Simulation summary

- Ba3Sr in I4/mmm, No. 139: hybrid DFT (HSE06) volume of the unit cell 525.3 Å³, number of formula units Z 2
- KZr2Ni2BiSb2 in P3m1, No. 156: DFT (r2SCAN) conventional cell volume 197.3 Å³, number of formula units Z 1, volume per atom 24.66 Å³
- KPb5ScO12 in C2/m, No. 12: DFT (r2SCAN) volume of the unit cell (76 atoms) 1218 Å³
- CoPt4Pd in P4/mmm, No. 123: PET-OMat-S (machine-learned potential) volume of the conventional unit cell (Z = 1) 88.87 Å³, volume per atom 14.81 Å³
- In2Bi in Fm-3m: DFT (PBEsol) unit cell volume 399.8 Å³, number of atoms in the cell 12, volume per atom 33.32 Å³
- Nd4Fe10ZnGe3 in R-3m, No. 166: DFT (PBE) cell volume V (hexagonal axes, Z = 3) 899.1 Å³, volume per atom 16.65 Å³
- Tb4RuTe in Pnma, No. 62: DFT (r2SCAN) unit-cell volume 634.3 Å³, number of formula units Z 4
- Sm3BiO6 in Ia-3: r²SCAN+rVV10 conventional cell volume 1315 Å³, number of formula units Z 8
- AuGaSeTe in P-6m2, No. 187: PBE+D3(BJ) unit cell volume (8 atoms) 223.8 Å³, volume per atom 27.97 Å³
- D022 TiAl3: DFT (PBEsol) volume of the unit cell (8 atoms) 124.5 Å³
- TaNbN2 in P-6m2: DFT (PBE) unit cell volume (4 atoms) 42.95 Å³, volume per atom 10.74 Å³
- antifluorite Na2Se: DFT (PBE) unit cell volume (12 atoms) 321.4 Å³, volume per atom 26.78 Å³